iron(II) oxide (11-1) surface (C2/c), outermost layer O, subsurface 2 Fe, from the bulk band edges by r2SCAN+U → surface electron affinity 4.02 eV